AlCu2Se2S [Cc], at T = 300 K by r²SCAN → percentage ratio of third-order to harmonic forces under classical thermal sampling 22, percent of heat-carrying phonon scattering due to four-phonon processes 13, coherences' conductivity κC as a percentage of total lattice thermal conductivity 2